| Formula | Functional | Remark | Electron barrier [eV] | Hole barrier [eV] |
|---|---|---|---|---|
| TiOs–6H-SiC(000-1) interface | r²SCAN with HSE06 band edges | this method failed its lab check | 1.37 | 1.54 |
| Fe2As–ZnO(0001) interface | r²SCAN with HSE06 band edges | this method failed its lab check | -0.37 | 2.87 |
| a-Hf0.5Si0.5O1.22N0.52 in contact with Si | r²SCAN with hybrid band edges | a learned potential made the glass; this method failed its lab check | 1.507 | 2.865 |
| I4/mmm BaO2(001) covered by Fm-3m Al(100) | r²SCAN+rVV10 with HSE06 band edges | this method failed a lab check: a barrier's change between two metals on one substrate | 2.21 | 1.64 |